Task: estimate the DFT (PBEsol) result for TaAg3 (#221).
Answer: lowest optical phonon at the zone centre (negative if imaginary) 72.93 cm⁻¹

Q: What does MACE-MPA-0 (machine-learned potential) give for InB2N2P (I-4m2) (remark: doubtful: it relaxed to a cell whose proportions differ from the given one's by over 8%)?
A: The lowest optical phonon at the zone centre (negative if imaginary) is 124.8 cm⁻¹.

Q: What does DFT (LDA) give for ScBN2 (P4/mmm)?
A: The lowest optical phonon at the zone centre (negative if imaginary) is -752.0 cm⁻¹.

Task: estimate the DFT (LDA) result for GePb3 (#10).
Answer: lowest optical phonon at the zone centre (negative if imaginary) 21.91 cm⁻¹

Q: What does PET-MAD-S 1.6 (machine-learned potential) give for AuScZn2 (#225)?
A: The lowest optical phonon at the zone centre (negative if imaginary) is 114.2 cm⁻¹.

Q: What does DFT (PBEsol) give for KTiS2 (#164)?
A: The lowest optical phonon at the zone centre (negative if imaginary) is 112.0 cm⁻¹.

Q: What does PET-OMat-S (machine-learned potential) give for RbBa2PCl2 (#187)?
A: The lowest optical phonon at the zone centre (negative if imaginary) is 29.38 cm⁻¹.

Q: What does PET-OMAD-S (machine-learned potential) give for α-titanium (#194) (-3.6% biaxial strain in the (0001) plane, other dimensions held)?
A: The lowest optical phonon at the zone centre (negative if imaginary) is 106.6 cm⁻¹.

Task: estimate the PET-OMat-S (machine-learned potential) result for Na3NbS4 (#217).
Answer: lowest optical phonon at the zone centre (negative if imaginary) 51.08 cm⁻¹

Q: What does DFT (PBEsol) give for boron thiophosphate (#82)?
A: The lowest optical phonon at the zone centre (negative if imaginary) is 132.6 cm⁻¹, the mean electronic relative permittivity is 6.615, the long-wavelength refractive index (mean over directions) is 2.572 and the birefringence (extraordinary less ordinary index) is -0.018.

Task: estimate the DFT (PBE) result for HfNbC2 (#123).
Answer: lowest optical phonon at the zone centre (negative if imaginary) 184.8 cm⁻¹

Task: estimate the PET-OMat-S (machine-learned potential) result for In2ScN3 (P-3m1).
Answer: lowest optical phonon at the zone centre (negative if imaginary) 101.7 cm⁻¹

Q: What does DFT (PBEsol) give for HfMo3N4 (#187)?
A: The lowest optical phonon at the zone centre (negative if imaginary) is 80.26 cm⁻¹, the resistivity from phonons at 300 K (in the basal plane) is 44.49 μΩ cm, the resistivity from phonons at 300 K (along c) is 525.5 μΩ cm, the electron-phonon coupling constant λ is 1.215 and the electrons' mean free path at 300 K is 2.562 nm.

Task: estimate the GFN1-xTB (tight binding) result for TiSi3C4 (#115).
Answer: lowest optical phonon at the zone centre (negative if imaginary) 152.1 cm⁻¹

Q: What does PET-OMAD-S (machine-learned potential) give for ordered Hf0.75Zr0.25N (#187)?
A: The lowest optical phonon at the zone centre (negative if imaginary) is 90.19 cm⁻¹.

Task: estimate the PET-OMAD-S (machine-learned potential) result for ScAgO2 (#194).
Answer: lowest optical phonon at the zone centre (negative if imaginary) 16.36 cm⁻¹

Task: estimate the DFT (PBEsol) result for TiCd (#129).
Answer: lowest optical phonon at the zone centre (negative if imaginary) 64.80 cm⁻¹

Q: What does PET-MAD-S 1.6 (machine-learned potential) give for AgCuAl2S4 (#82)?
A: The lowest optical phonon at the zone centre (negative if imaginary) is 53.28 cm⁻¹.

Task: estimate the DFT (PBEsol) result for calcium carbide (#139) (at 15 GPa).
Answer: lowest optical phonon at the zone centre (negative if imaginary) 338.7 cm⁻¹

Task: estimate the DFT (PBEsol) result for TaWVRu (#216).
Answer: lowest optical phonon at the zone centre (negative if imaginary) 163.4 cm⁻¹, electron-phonon coupling constant λ 0.266 and electrons' mean free path at 300 K 13.68 nm

Task: estimate the PET-OMat-S (machine-learned potential) result for rock-salt NbC (Fm-3m) (+0.8% biaxial strain in the (111) plane).
Answer: lowest optical phonon at the zone centre (negative if imaginary) 468.5 cm⁻¹

Task: estimate the DFT (PBEsol) result for fluorite calcium fluoride.
Answer: lowest optical phonon at the zone centre (negative if imaginary) 252.9 cm⁻¹, mean lattice thermal conductivity at 300 K 9.435 W/(m K) and mean lattice thermal conductivity at 300 K with a single isotope of each element 9.481 W/(m K)
In experiments on CaF2 (Fm-3m), the thermal conductivity is 9.7 W/(m K) (fluorite, 300 K).

Q: What does PET-MAD-S 1.6 (machine-learned potential) give for ordered Ta0.5Nb0.5Al3 (#187)?
A: The lowest optical phonon at the zone centre (negative if imaginary) is -112.7 cm⁻¹.

Task: estimate the DFT (PBEsol) result for tetragonal potassium bifluoride.
Answer: lowest optical phonon at the zone centre (negative if imaginary) 103.0 cm⁻¹